Computed values

Within DFT (r2SCAN), Ca5Pd2Bi in I4/mcm is found to have an elastic constant (C11) of 63.9 GPa, an elastic constant (C12) of 29.1 GPa, an elastic constant (C13) of 28.8 GPa, an elastic constant (C33) of 43.7 GPa, an elastic constant (C44) of 22.7 GPa and an elastic constant (C66) of 20.0 GPa.
Within r2SCAN+rVV10 with HSE06 band edges, the V_Sr defect in rock-salt strontium sulphide (growth conditions most conducive to defect formation) is found to have a formation energy with Fermi level at valence band top (charge +4) of 2.31 eV, a formation energy with Fermi level at valence band top (charge +3) of 2.19 eV, a formation energy with Fermi level at valence band top (charge +2) of 2.00 eV, a formation energy with Fermi level at valence band top (charge +1) of 2.91 eV, a formation energy with Fermi level at valence band top (charge 0) of 3.70 eV and a formation energy with Fermi level at valence band top (charge -1) of 3.84 eV.